r2SCAN run on Co3NiSn6Te6 (R-3, #148) finished: unit cell volume (hexagonal axes, 48 atoms) = 1168 Å³
r2SCAN run on Pt4SSe3 (P-1, #2) finished: unit cell volume = 306.6 Å³, number of formula units Z = 2